First-principles data

At the WC level, SnLa2N (R-3m) (on the lattice of Y2SnN) shows a DOS within ~0.2 eV of E_F of 0.615 states/eV per atom and an average v_F of 3.938 10⁵ m/s. According to PBEsol, In5AuLa (P4/mmm) has a DOS within ~0.2 eV of E_F of 0.414 states/eV per atom, an arithmetic mean of the Voigt and Reuss shear moduli of 27.84 GPa, a Hill Young's modulus E_H of 73.03 GPa, a stiffness matrix element C11 of 111.1 GPa, a stiffness matrix element C12 of 34.78 GPa and a stiffness matrix element C13 of 45.93 GPa. At the r2SCAN level, Li8Au (I4/mmm) (on the lattice of AuAg8) shows a DOS within ~0.2 eV of E_F of 0.373 states/eV per atom. According to PBEsol, an Ir5W4Ta(110) slab (P4/mmm) (5.9 Å film) has a DOS within ~0.2 eV of E_F of 0.983 states/eV per atom. According to rev-vdW-DF2, ZnSe (P63/mmc) has a DOS within ~0.2 eV of E_F of 0.172 states/eV per atom, an average v_F of 3.483 10⁵ m/s and an energy difference ΔE with respect to the R-3m phase of 134.7 meV per atom. At the HSE06 level, Sn3CoNi3 (Cm) shows a DOS within ~0.2 eV of E_F of 0.348 states/eV per atom, a spin polarization near E_F of -0.49 % and a largest local magnetic moment (spin contribution) of 1.959 μB. At the AM05 level, Pt3Nb (Pm-3m) (+1.5% uniaxial strain along [001]) shows a DOS within ~0.2 eV of E_F of 1.391 states/eV per atom and an average v_F of 2.449 10⁵ m/s. According to r²SCAN+rVV10, Y3N2 (R-3m) has a DOS within ~0.2 eV of E_F of 0.574 states/eV per atom. According to r2SCAN, Pb2Si3C2Ge3 (R3m) has a DOS within ~0.2 eV of E_F of 0.187 states/eV per atom. At the r2SCAN level, BaSr2Ga2Si2 (Immm) shows a DOS within ~0.2 eV of E_F of 0.295 states/eV per atom. At the WC level, Y4AsBiSb2 (Cmmm) (-3.6% biaxial strain in the (001) plane) shows a DOS within ~0.2 eV of E_F of 0.161 states/eV per atom. According to r²SCAN+SOC, In5PdY3 (P-62m) (+1.5% uniaxial strain along [1-100], other dimensions held) has a DOS within ~0.2 eV of E_F of 0.300 states/eV per atom, an energy relative to the unstrained structure of 2.126 meV per atom and a longitudinal stress in uniaxial tension (+) or compression (−) of 1.842 GPa. At the TM level, PbSnCu5 (P4/mmm) shows a DOS within ~0.2 eV of E_F of 0.317 states/eV per atom. According to HSE06, Pd2Pt2Co (I4mm) (on the lattice of CoPt2Ni2) has a DOS within ~0.2 eV of E_F of 0.549 states/eV per atom, a spin polarization near E_F of -46.24 % and a largest local magnetic moment (spin contribution) of 2.428 μB. At the optB86b-vdW level, InCaGe (C2/m) shows a DOS within ~0.2 eV of E_F of 0.306 states/eV per atom. According to HSE06, CoY3Te (P21/m) has a DOS within ~0.2 eV of E_F of 0.386 states/eV per atom. At the OFR2 level, AlSrF6 (Fm-3m) shows a DOS within ~0.2 eV of E_F of 1.639 states/eV per atom. At the HSE06 level, a NbTa2VC4(11-20) slab (R-3m) (6.2 Å film) shows a DOS within ~0.2 eV of E_F of 0.334 states/eV per atom. According to PBEsol, FeRu5Si4 (P4/mmm) (remark: not the ground state; doubtful) has a DOS within ~0.2 eV of E_F of 0.397 states/eV per atom. At the HISS level, a SnPt2Y(10-10) slab (P63/mmc) (11.7 Å film) shows a DOS within ~0.2 eV of E_F of 0.319 states/eV per atom. According to MS-B86bl, Cu4Au (I4/m) has a DOS within ~0.2 eV of E_F of 0.298 states/eV per atom. According to HSE06, ψ-In2Au3 (+1.6% biaxial strain in the (10-10) plane, other dimensions held) has a DOS within ~0.2 eV of E_F of 0.233 states/eV per atom, an energy relative to the unstrained structure of 6.185 meV per atom and a mean in-plane normal stress in the tension-positive convention of 2.664 GPa. According to LDA+U, V4SnC2Se (P-6m2) has a DOS within ~0.2 eV of E_F of 0.688 states/eV per atom. According to r2SCAN, Al2PdF5 (P4/mmm) (on the lattice of PdTl2F5) has a DOS within ~0.2 eV of E_F of 0.066 states/eV per atom.